Simulation summary

formula & space group & method & remark & result \\
\hline
VSnF₄ & P2₁/c & r2SCAN+U+rVV10 & the magnetic order is undecided & maximum on-site magnetic moment 1.65 Bohr magnetons; saturation magnetic polarisation Js 0.28 T; unsigned degree of spin polarisation at EF 54 %; ferromagnetic stabilization energy relative to the lowest competing magnetic order 0.0 meV per magnetic atom \\
ordered Zn₀.₂Hg₀.₈S₀.₂Te₀.₈ & Imm2 & r2SCANh & - & theoretical band gap Eg 0.19 eV \\
Ir₂CoTe₆ & C2/m & r²SCAN & - & magnetic moment 0.06 μ_B/atom \\
CoNi₂KO₆ & C2/c & r2SCAN+U & - & B0 76 GPa \\
CsFeGaF6 & Imma & r2SCAN+U shifted to the HSE06 gap & - & direct absorption edge (α = 1 μm⁻¹) 6.16 eV; theoretical onset–gap separation (E_onset − E_gap) 2.69 eV; direct absorption edge (α = 10 μm⁻¹) 6.37 eV; α_direct at λ = 589 nm 0.00 per μm; ideal solar cell efficiency η (thickness L = 0.5 μm, direct absorption) 0.0 % \\
C₆H₁₆Cl₆N₄O₄Re & P-1 & r2SCAN+rVV10 shifted to the HSE06 gap & - & 589 nm refractive index for polarization 62° off the c-axis 1.70; 589 nm refractive index for polarization 30° off the c-axis 1.84; refractive index n at 33° from [010] (λ = 589 nm) 2.02 \\
NiCo₇ & Fm-3m & GGA-PBEsol & - & DOS near EF (about ±0.4 eV) 1.125 states/eV per atom; spin polarization near the Fermi level -62.89 %; highest spin magnetic moment among all atomic sites 1.622 Bohr magnetons; ΔE_mix vs. Fm-3m Ni and Fm-3m Co -2.770 meV atom⁻¹ \\
Ru₄TiBa₁₀O₂₀ & Fmm2 & r²SCAN & - & mean on-site force constant Φii of Ba 109 N/m; mean on-site force constant Φii of Ti 282 N/m; mean on-site force constant Φii of Ru 391 N/m; mean on-site force constant Φii of O 124 N/m \\
Pt₆Co₅Mo & Immm & PBEsol+DMFT & - & largest long-lived d-shell local moment in the paramagnetic state 1.507 Bohr magnetons; largest instantaneous d-shell moment m_inst 1.851 Bohr magnetons; quasiparticle mass enhancement factor m*/mb 2.788 \\
Ru₂TaSc & Fm-3m & r²SCAN & metallic, and in good metals electrons carry most of the heat & Pugh ratio (K/G) 1.97; compressional wave velocity 5.73 km/s; shear wave velocity 3.15 km/s; Debye-averaged speed of sound 3.51 km/s; Debye temperature TD 417 K; κL,min 1.1 W/(m K) \\
VInTlBr₆ & P-31c & r2SCAN+U+rVV10 & - & formation energy per atom -1.04 eV/atom \\
OsP₂(010)/MoSe₂(0001) stack & - & r2SCAN+rVV10 with HSE06 band edges & - & barrier height for holes going from OsP₂ to MoSe₂ -0.66 eV; barrier height for electrons going from MoSe₂ to OsP₂ -0.68 eV \\